## Br₂F₂Os (Cmmm, orthorhombic)
the RPA on the spins' coupling (on r²SCAN+U's orbitals) results
FM stabilisation energy in the random-phase approximation (RPA): -29 meV per magnetic atom

## Cl₆CuFe₂ (Cc, monoclinic)
the RPA on the spins' coupling (on r²SCAN+U's orbitals) results
FM stabilisation energy in the random-phase approximation (RPA): -9 meV per magnetic atom